r2SCAN meta-GGA predicts that the (131) surface of PdAl3 (space group Cmcm) has a surface energy γ of 1.12 J/m2.

r²SCAN+rVV10 predicts that an AlNaPt₂(170) slab (space group Cmcm) has a surface energy γ of 1.09 J/m2.